Calculated properties

DFT (PBE) predicts that hexagonal close-packed Os has a volume of the unit cell (2 atoms) of 28.56 Å³.
r²SCAN+rVV10 gives CaAs2O6 (P-31m) a volume of the unit cell (9 atoms) of 102.3 Å³.
DFT (r2SCAN) gives La$_2$PdNiSb$_2$ (No. 187) a unit cell volume of 148.4 Å³, a number of formula units Z of 1 and a volume per atom of 24.74 Å³.
HSE06+D3(BJ) predicts that La$_2$I$_5$Br (No. 38) has a conventional cell volume of 572.7 Å³ and a number of formula units Z of 2.
PET-OMat-S (machine-learned potential) predicts that TiRuAs (No. 189) has a unit cell volume of 136.4 Å³ and a number of formula units Z of 3.
DFT (r2SCAN) gives Ca$_3$MgGeN$_4$ (No. 52) a volume of the unit cell (36 atoms) of 516.6 Å³.
DFT (r2SCAN) gives SrAgSn (No. 44) a conventional cell volume (12 atoms) of 327.0 Å³ and a volume per atom of 27.25 Å³.
MS1 gives Cs$_2$NaNbSe$_4$ (No. 121) a cell volume (Z = 2) of 589.6 Å³ and a volume per atom of 36.85 Å³.
DFT (PBEsol) gives LiRu (No. 187) a cell volume (2 atoms) of 26.29 Å³.
DFT (PBE) predicts that TiPtSi$_2$ (No. 31) has a volume of the conventional unit cell (Z = 2) of 116.9 Å³.
DFT (r2SCAN) gives Cd2Hg2SiGeSe8 (C2) a unit-cell volume of 750.9 Å³, a number of formula units Z of 2 and a volume per atom of 26.82 Å³.
rigid-ion Morse (force field) gives ZnGeO$_3$ (No. 155) a unit cell volume (hexagonal axes) of 288.7 Å³, a number of atoms in the cell of 30 and a volume per atom of 9.622 Å³.